Calculated properties

formula, space group, system, functional, E(ε) − E(0) [meV per atom], tension-positive uniaxial stress [GPa]
Bi3PtNi, "P21/m, No. 11", "uniaxial ε_[001] = +1.5%, ε_⊥ = 0", PET-OMAD-S (machine-learned potential), 1.547, 1.414